{"formula": "Sn6AgPd", "sg": "No. 2", "xc": "PET-OMat-S (machine-learned potential)", "unit cell volume (8 atoms) [Å³]": 203.5}
{"formula": "LiH2N", "sg": "No. 56", "xc": "PBE+D3", "unit cell volume [Å³]": 114.7, "number of formula units Z": 4}
{"formula": "CaSiAsP", "sg": "I212121", "xc": "r²SCAN", "unit cell volume [Å³]": 366.1, "number of formula units Z": 4, "volume per atom [Å³]": 22.88}
{"formula": "Sn6InBa", "sg": "No. 38", "xc": "r²SCAN", "unit cell volume [Å³]": 486.9, "number of atoms in the cell": 16, "volume per atom [Å³]": 30.43}